Simulation summary

With r²SCAN, we obtain for RbBeInF6 in P21/m an E above hull of 2 meV atom⁻¹, a cohesive energy of 4.50 eV atom⁻¹ and a crystallographic density D_x of 4.67 g/cm³.